Simulation summary

Sc3RhPt3 (R-3)
functional: r2SCAN
field gradient Vzz (Sc): -1.94 ×10²¹ V/m²
field gradient's asymmetry (Sc): 0.49
quadrupole coupling size (Sc): 10.3 MHz
highest NQR line (Sc): 2.16 MHz

AgSeS (R3m)
functional: r2SCAN
field gradient Vzz (Se): 40.4 ×10²¹ V/m²
field gradient's asymmetry (Se): 0.00
field gradient Vzz (S): 16.4 ×10²¹ V/m²
field gradient's asymmetry (S): 0.00
quadrupole coupling size (S): 27.6 MHz
highest NQR line (S): 13.8 MHz

rhodium monotelluride (P21/c)
functional: r2SCAN
field gradient Vzz (Rh): 2.12 ×10²¹ V/m²
field gradient's asymmetry (Rh): 0.60
field gradient Vzz (Te): 13.7 ×10²¹ V/m²
field gradient's asymmetry (Te): 0.20

Mg6Ga8Al (R-3)
functional: r2SCAN
field gradient Vzz (Mg): 0.70 ×10²¹ V/m²
field gradient's asymmetry (Mg): 0.46
quadrupole coupling size (Mg): 3.37 MHz
highest NQR line (Mg): 0.973 MHz
field gradient Vzz (Al): 1.42 ×10²¹ V/m²
field gradient's asymmetry (Al): 0.00

Sr2MgP2 (Ibam)
functional: r²SCAN+rVV10
field gradient Vzz (Sr): -4.85 ×10²¹ V/m²
field gradient's asymmetry (Sr): 0.43
quadrupole coupling size (Sr): 35.8 MHz
highest NQR line (Sr): 5.88 MHz
field gradient Vzz (Mg): 0.59 ×10²¹ V/m²
field gradient's asymmetry (Mg): 0.25

Na3NpO4(O2) (P21/c)
functional: r2SCAN
field gradient Vzz (Np): 66.1 ×10²¹ V/m²
field gradient's asymmetry (Np): 0.98

CsDy2Cu3S5 (Cmcm)
functional: r2SCAN
field gradient Vzz (Cs): 10.0 ×10²¹ V/m²
field gradient's asymmetry (Cs): 0.62
quadrupole coupling size (Cs): 0.833 MHz
highest NQR line (Cs): 0.171 MHz

TlSbTeSe (R3m)
functional: r²SCAN+rVV10
field gradient Vzz (Se): -2.62 ×10²¹ V/m²
field gradient's asymmetry (Se): 0.00

Y8PtAg2 (C2/m)
functional: r2SCAN
field gradient Vzz (Ag): -10.3 ×10²¹ V/m²
field gradient's asymmetry (Ag): 0.59

ZnIn2Ga (P4/mmm)
functional: r2SCAN
field gradient Vzz (Zn): -0.68 ×10²¹ V/m²
field gradient's asymmetry (Zn): 0.00
quadrupole coupling size (Zn): 1.99 MHz
highest NQR line (Zn): 0.598 MHz
field gradient Vzz (Ga): -0.57 ×10²¹ V/m²
field gradient's asymmetry (Ga): 0.00

Ag4Zn2Al (Cmmm)
functional: r2SCAN
field gradient Vzz (Zn): 0.35 ×10²¹ V/m²
field gradient's asymmetry (Zn): 0.83
quadrupole coupling size (Zn): 1.02 MHz
highest NQR line (Zn): 0.277 MHz
field gradient Vzz (Al): 1.36 ×10²¹ V/m²
field gradient's asymmetry (Al): 0.27

YSc2Cu4Ge2Si2 (Immm)
functional: r2SCAN
field gradient Vzz (Y): 2.80 ×10²¹ V/m²
field gradient's asymmetry (Y): 0.21
field gradient Vzz (Sc): 1.77 ×10²¹ V/m²
field gradient's asymmetry (Sc): 0.48
quadrupole coupling size (Sc): 9.43 MHz
highest NQR line (Sc): 1.97 MHz

CaLaS2 (P4/mmm)
functional: r2SCAN
field gradient Vzz (Ca): 0.18 ×10²¹ V/m²
field gradient's asymmetry (Ca): 0.00
quadrupole coupling size (Ca): 0.177 MHz
highest NQR line (Ca): 0.038 MHz
field gradient Vzz (La): 1.30 ×10²¹ V/m²
field gradient's asymmetry (La): 0.00

SrIrPdGaSn (P4/nmm)
functional: r2SCAN
field gradient Vzz (Sr): 2.76 ×10²¹ V/m²
field gradient's asymmetry (Sr): 0.00
quadrupole coupling size (Sr): 20.4 MHz
highest NQR line (Sr): 3.39 MHz
field gradient Vzz (Pd): 8.20 ×10²¹ V/m²
field gradient's asymmetry (Pd): 0.00

Cs2PuBr5Cl (Cm)
functional: r²SCAN+U
field gradient Vzz (Cl): 3.99 ×10²¹ V/m²
field gradient's asymmetry (Cl): 0.10
quadrupole coupling size (Cl): 7.89 MHz
highest NQR line (Cl): 3.95 MHz

Na3Bi2UTe6 (C2/m)
functional: r²SCAN+rVV10
field gradient Vzz (Bi): -6.88 ×10²¹ V/m²
field gradient's asymmetry (Bi): 0.07
quadrupole coupling size (Bi): 70.2 MHz
highest NQR line (Bi): 11.7 MHz

KMnP2Se7 (P1)
functional: r²SCAN+rVV10
field gradient Vzz (K): -1.07 ×10²¹ V/m²
field gradient's asymmetry (K): 0.24
quadrupole coupling size (K): 1.56 MHz
highest NQR line (K): 0.790 MHz
field gradient Vzz (Mn): 1.14 ×10²¹ V/m²
field gradient's asymmetry (Mn): 0.17

PbMg2Cl6 (P-31m)
functional: r²SCAN+rVV10
field gradient Vzz (Pb): -2.44 ×10²¹ V/m²
field gradient's asymmetry (Pb): 0.00
field gradient Vzz (Mg): 0.059 ×10²¹ V/m²
field gradient's asymmetry (Mg): 0.00
quadrupole coupling size (Mg): 0.284 MHz
highest NQR line (Mg): 0.085 MHz

Sc6Cu5Zn (Cmmm)
functional: r2SCAN
field gradient Vzz (Zn): 0.53 ×10²¹ V/m²
field gradient's asymmetry (Zn): 0.88
quadrupole coupling size (Zn): 1.56 MHz
highest NQR line (Zn): 0.421 MHz

BaNi2In (P63/mmc)
functional: r2SCAN
field gradient Vzz (Ba): -13.8 ×10²¹ V/m²
field gradient's asymmetry (Ba): 0.00
quadrupole coupling size (Ba): 78.9 MHz
highest NQR line (Ba): 39.5 MHz
field gradient Vzz (Ni): 4.10 ×10²¹ V/m²
field gradient's asymmetry (Ni): 0.00

Cr2MnGa (Imm2)
functional: r2SCAN
field gradient Vzz (Mn): -1.11 ×10²¹ V/m²
field gradient's asymmetry (Mn): 0.57
quadrupole coupling size (Mn): 8.83 MHz
highest NQR line (Mn): 2.51 MHz
field gradient Vzz (Ga): -1.87 ×10²¹ V/m²
field gradient's asymmetry (Ga): 0.62

Sc3BiAsO (P21/m)
functional: r2SCAN
field gradient Vzz (Bi): 17.3 ×10²¹ V/m²
field gradient's asymmetry (Bi): 0.39
quadrupole coupling size (Bi): 177 MHz
highest NQR line (Bi): 29.1 MHz
field gradient Vzz (As): 2.17 ×10²¹ V/m²
field gradient's asymmetry (As): 0.87

Sr2LuNbO6 (P21/c)
functional: r2SCAN
field gradient Vzz (Sr): -4.45 ×10²¹ V/m²
field gradient's asymmetry (Sr): 0.43
quadrupole coupling size (Sr): 32.8 MHz
highest NQR line (Sr): 5.39 MHz
field gradient Vzz (Lu): 2.55 ×10²¹ V/m²
field gradient's asymmetry (Lu): 0.18

Li6O(PO4)Br (F-43m)
functional: r2SCAN
field gradient Vzz (Li): 0.30 ×10²¹ V/m²
field gradient's asymmetry (Li): 0.79
quadrupole coupling size (Li): 0.288 MHz
highest NQR line (Li): 0.158 MHz
field gradient Vzz (P): 0.00 ×10²¹ V/m²
field gradient Vzz (Br): 0.00 ×10²¹ V/m²